Simulation summary

With r2SCAN, we obtain for Ag2 As1 O6 V1 (space group P-1, No. 2) an elastic constant (C45) of -6.8 GPa, an elastic constant (C46) of 5.9 GPa and an elastic constant (C56) of -5.0 GPa.
Calculations on Pd6 Sc1 Si4 (space group P-6m2, No. 187) with r2SCAN yield an elastic constant (C11) of 245 GPa, an elastic constant (C12) of 130 GPa, an elastic constant (C13) of 155 GPa, an elastic constant (C33) of 215 GPa and an elastic constant (C44) of 71.8 GPa.
Calculations on Al1 Ir2 O12 Sr6 (space group C2/m, No. 12) with r2SCAN yield an elastic constant (C44) of 68.7 GPa, an elastic constant (C55) of 67.8 GPa, an elastic constant (C66) of 88.8 GPa, an elastic constant (C15) of -0.8 GPa, an elastic constant (C25) of -0.3 GPa and an elastic constant (C35) of 1.2 GPa.
Calculations on Ag2 Ba1 Bi2 Ca1 (space group P-3m1, No. 164) with r2SCAN+rVV10 yield an elastic constant (C11) of 106 GPa, an elastic constant (C12) of 37.3 GPa, an elastic constant (C13) of 22.9 GPa, an elastic constant (C33) of 50.7 GPa, an elastic constant (C44) of 25.4 GPa and an elastic constant (C14) of 11.8 GPa.
With r2SCAN, we obtain for orthorhombic lanthanum rhodate an elastic constant (C44) of 47.4 GPa, an elastic constant (C55) of 111 GPa and an elastic constant (C66) of 68.5 GPa.
Calculations on I2 O15 S4 (space group P1, No. 1) with r2SCAN+rVV10 yield an elastic constant (C44) of 12.1 GPa, an elastic constant (C55) of 15.1 GPa, an elastic constant (C66) of 13.3 GPa, an elastic constant (C14) of 1.0 GPa, an elastic constant (C15) of 0.2 GPa and an elastic constant (C16) of -3.1 GPa.
Calculations on Bi6 O12 Ru1 (space group P-1, No. 2) with r2SCAN yield an elastic constant (C24) of 15.6 GPa, an elastic constant (C25) of 3.4 GPa, an elastic constant (C26) of -7.7 GPa, an elastic constant (C34) of 0.8 GPa, an elastic constant (C35) of 12.4 GPa and an elastic constant (C36) of 17.6 GPa.
Calculations on Co1 O7 P2 Zn1 (space group P21/c, No. 14) with r2SCAN+U yield an elastic constant (C46) of -14.3 GPa.
With r2SCAN, we obtain for As1 Be1 P1 Sn1 (space group I212121, No. 24) an elastic constant (C11) of 122 GPa, an elastic constant (C12) of 51.1 GPa, an elastic constant (C13) of 47.6 GPa, an elastic constant (C22) of 123 GPa, an elastic constant (C23) of 48.2 GPa and an elastic constant (C33) of 122 GPa.
With r2SCAN+U, we obtain for Ba1 La1 O6 Sr1 W1 (space group P-1, No. 2) an elastic constant (C44) of 45.8 GPa, an elastic constant (C55) of 39.1 GPa, an elastic constant (C66) of 70.9 GPa, an elastic constant (C14) of 3.9 GPa, an elastic constant (C15) of 3.6 GPa and an elastic constant (C16) of 4.9 GPa.
With r2SCAN+rVV10, we obtain for Ba1 Ca1 Te3 Zn1 (space group Cmcm, No. 63) an elastic constant (C44) of 0.4 GPa, an elastic constant (C55) of 21.5 GPa and an elastic constant (C66) of 29.4 GPa.
Calculations on BaMg2FeH8 (space group P-3m1) with r2SCAN yield an elastic constant (C11) of 125 GPa, an elastic constant (C12) of 25.9 GPa, an elastic constant (C13) of 24.1 GPa, an elastic constant (C33) of 102 GPa, an elastic constant (C44) of 37.7 GPa and an elastic constant (C14) of -5.7 GPa.
Calculations on Co1 Ru1 S4 (space group P21/c, No. 14) with r2SCAN yield an elastic constant (C44) of 89.8 GPa, an elastic constant (C55) of 82.3 GPa, an elastic constant (C66) of 80.7 GPa, an elastic constant (C15) of -16.1 GPa, an elastic constant (C25) of -8.1 GPa and an elastic constant (C35) of 22.3 GPa.
Calculations on Pd1 Rh3 Zr4 (space group Pm, No. 6) with r2SCAN yield an elastic constant (C44) of 62.3 GPa, an elastic constant (C55) of 35.4 GPa, an elastic constant (C66) of 47.3 GPa, an elastic constant (C15) of 2.8 GPa, an elastic constant (C25) of 1.4 GPa and an elastic constant (C35) of -1.2 GPa.
With r2SCAN, we obtain for K2ZrGe2O7 (space group C2/c) an elastic constant (C46) of 2.9 GPa.
With r2SCAN, we obtain for F5 Hf1 Rb1 (space group Cmce, No. 64) an elastic constant (C11) of 76.9 GPa, an elastic constant (C12) of 24.8 GPa, an elastic constant (C13) of 23.4 GPa, an elastic constant (C22) of 135 GPa, an elastic constant (C23) of 58.4 GPa and an elastic constant (C33) of 138 GPa.
Calculations on BaSr2Ge3O9 (space group P-1) with r2SCAN yield an elastic constant (C44) of 29.8 GPa, an elastic constant (C55) of 25.2 GPa, an elastic constant (C66) of 34.3 GPa, an elastic constant (C14) of -2.8 GPa, an elastic constant (C15) of 5.9 GPa and an elastic constant (C16) of -4.8 GPa.
With r2SCAN, we obtain for YbAu (space group Pnma) an elastic constant (C44) of 32.3 GPa, an elastic constant (C55) of 22.1 GPa and an elastic constant (C66) of 41.0 GPa.
With r2SCAN+rVV10, we obtain for C16H18CuN4O12 (space group P-1, No. 2) an elastic constant (C24) of -0.5 GPa, an elastic constant (C25) of -2.4 GPa, an elastic constant (C26) of -2.2 GPa, an elastic constant (C34) of -3.3 GPa, an elastic constant (C35) of 36.6 GPa and an elastic constant (C36) of -5.6 GPa.
Calculations on Pt6 Rh2 W1 (space group P42/mnm, No. 136) with r2SCAN yield an elastic constant (C11) of 432 GPa, an elastic constant (C12) of 183 GPa, an elastic constant (C13) of 227 GPa, an elastic constant (C33) of 406 GPa, an elastic constant (C44) of 134 GPa and an elastic constant (C66) of 91.8 GPa.
Calculations on Bi2 Ca2 Mg1 (space group Cmc21, No. 36) with r2SCAN+rVV10 yield an elastic constant (C44) of 17.3 GPa, an elastic constant (C55) of 30.0 GPa and an elastic constant (C66) of 34.1 GPa.
With r2SCAN, we obtain for Al1 Si2 Y5 (space group I4/mcm, No. 140) an elastic constant (C11) of 117 GPa, an elastic constant (C12) of 8.6 GPa, an elastic constant (C13) of 46.4 GPa, an elastic constant (C33) of 97.4 GPa, an elastic constant (C44) of 49.1 GPa and an elastic constant (C66) of 36.1 GPa.
Calculations on Tutton salt Rb2Mg(SeO4)2·6H2O with r2SCAN yield an elastic constant (C11) of 35.1 GPa, an elastic constant (C12) of 18.1 GPa, an elastic constant (C13) of 21.8 GPa, an elastic constant (C22) of 41.4 GPa, an elastic constant (C23) of 14.2 GPa and an elastic constant (C33) of 43.2 GPa.
With r2SCAN, we obtain for As1 Mg4 Pd3 (space group R-3m, No. 166) an elastic constant (C11) of 142 GPa, an elastic constant (C12) of 75.9 GPa, an elastic constant (C13) of 57.2 GPa, an elastic constant (C33) of 110 GPa, an elastic constant (C44) of 23.1 GPa and an elastic constant (C14) of -23.3 GPa.
Calculations on Ge2 Ho1 Ni1 (space group Cmcm, No. 63) with r2SCAN yield an elastic constant (C44) of 62.8 GPa, an elastic constant (C55) of 51.4 GPa and an elastic constant (C66) of 45.3 GPa.
Calculations on Zn2(HPO3)2·5H2O (space group P-1) with r2SCAN yield an elastic constant (C44) of 14.1 GPa, an elastic constant (C55) of 13.4 GPa, an elastic constant (C66) of 5.6 GPa, an elastic constant (C14) of 2.6 GPa, an elastic constant (C15) of -1.5 GPa and an elastic constant (C16) of 3.7 GPa.
Calculations on Ba1 Cu4 S4 (space group I4/m, No. 87) with r2SCAN yield an elastic constant (C11) of 114 GPa, an elastic constant (C12) of 60.5 GPa, an elastic constant (C13) of 53.0 GPa, an elastic constant (C33) of 138 GPa, an elastic constant (C44) of 28.9 GPa and an elastic constant (C66) of 21.1 GPa.
Calculations on Ba2Sr2Bi2O (space group I4/mmm) with r2SCAN+rVV10 yield an elastic constant (C11) of 79.8 GPa, an elastic constant (C12) of 26.4 GPa, an elastic constant (C13) of 20.3 GPa, an elastic constant (C33) of 70.6 GPa, an elastic constant (C44) of 19.6 GPa and an elastic constant (C66) of 40.9 GPa.
With r2SCAN+rVV10, we obtain for Au2 Sb1 Sr2 (space group Immm, No. 71) an elastic constant (C11) of 84.8 GPa, an elastic constant (C12) of 40.0 GPa, an elastic constant (C13) of 51.2 GPa, an elastic constant (C22) of 75.7 GPa, an elastic constant (C23) of 39.1 GPa and an elastic constant (C33) of 77.1 GPa.
With r2SCAN, we obtain for Sc1 Se4 Y3 (space group Cmmm, No. 65) an elastic constant (C11) of 134 GPa, an elastic constant (C12) of 24.4 GPa, an elastic constant (C13) of 95.4 GPa, an elastic constant (C22) of 207 GPa, an elastic constant (C23) of 24.5 GPa and an elastic constant (C33) of 134 GPa.
With r2SCAN+U, we obtain for MgMnF4 (space group P21/c) an elastic constant (C46) of -20.8 GPa.
Calculations on Ga6 Ni4 Y1 (space group P-6m2, No. 187) with r2SCAN yield an elastic constant (C11) of 189 GPa, an elastic constant (C12) of 110 GPa, an elastic constant (C13) of 93.4 GPa, an elastic constant (C33) of 213 GPa and an elastic constant (C44) of 56.6 GPa.